Computed values

## BiCu2Sn4 (R-3m, rhombohedral)
SevenNet-0 (machine-learned potential) results
unit cell volume (hexagonal axes, 21 atoms): 525.5 Å³
volume per atom: 25.02 Å³

## LiGaSiTe4 (I-4)
DFT-r2SCAN results
unit cell volume (Z = 2): 437.6 Å³

## CuTa2Ti (P4mm, tetragonal)
DFT-PBEsol results
unit cell volume (4 atoms): 63.38 Å³

## Cd2Cu5O8 (Immm, orthorhombic)
DFT-r2SCAN results
unit cell volume: 404.1 Å³
number of formula units Z: 2

## AlCd7 (Fm-3m, cubic)
DFT-HSE06 results
unit cell volume (Z = 4): 694.5 Å³
volume per atom: 21.70 Å³

## CuMnO2 (P-1)
SevenNet-0 (machine-learned potential) results
unit cell volume (4 atoms): 48.62 Å³

## Au2CuSr (R-3m, rhombohedral)
DFT-PBEsol results
unit cell volume (hexagonal axes, Z = 3): 264.9 Å³

## LiS2Sc (P-3m1, trigonal)
DFT-r2SCAN results
unit cell volume: 72.10 Å³
number of atoms in the cell: 4
volume per atom: 18.03 Å³

## orthorhombic lithium superoxide
DFT-r2SCAN results
unit cell volume: 53.88 Å³
number of formula units Z: 2

## yttrium dititanate (Y2Ti2O7) (Cmc21, orthorhombic)
DFT-r2SCAN results
unit cell volume: 519.6 Å³
number of formula units Z: 4

## HgO4Si2 (P3m1, trigonal)
DFT-HSE06 results
unit cell volume (14 atoms): 329.0 Å³

## Pt4Sn (Imma, orthorhombic)
DFT-PBEsol results
unit cell volume: 324.7 Å³
number of formula units Z: 4
volume per atom: 16.23 Å³

## AuBaS3Sc (P21/m, monoclinic)
DFT-HSE06 results
unit cell volume (12 atoms): 277.7 Å³
volume per atom: 23.14 Å³

## gamma-germanium nitride
DFT-r2SCAN results
unit cell volume: 557.8 Å³
number of atoms in the cell: 56

## CaIrLa (P3m1, trigonal)
DFT-HSE06 results
unit cell volume: 100.2 Å³
number of formula units Z: 1

## CoFe2Pt (Pmmm, orthorhombic)
DFT-PBE results
unit cell volume (4 atoms): 51.14 Å³
volume per atom: 12.78 Å³

## Ag7Rh (Fm-3m, cubic)
MACE-MPA-0 (machine-learned potential) results
unit cell volume (Z = 4): 557.4 Å³

## CuPt4Zn8 (Pmm2, orthorhombic)
DFT-r2SCAN results
unit cell volume: 187.1 Å³
number of formula units Z: 1

## hexagonal sodium carbonate
DFT-PBEsol results
unit cell volume: 147.0 Å³
number of atoms in the cell: 12

## Li4ThPt2 (P42/mnm)
DFT-r2SCAN results
unit cell volume: 245.0 Å³
number of formula units Z: 2
volume per atom: 17.50 Å³

## ScAsSe (I4/mmm)
PET-OMat-S (machine-learned potential) results
unit cell volume (12 atoms): 239.3 Å³
volume per atom: 19.94 Å³

## CrF4Sr (I4/mcm, tetragonal)
r2SCAN+U results
unit cell volume: 351.8 Å³
number of atoms in the cell: 24

## HgIInTe (P3m1, trigonal)
HSE06+D3 results
unit cell volume (Z = 1): 149.5 Å³

## CrFe2Li3O6 (C2/m, monoclinic)
r2SCAN+U results
unit cell volume: 216.0 Å³
number of formula units Z: 2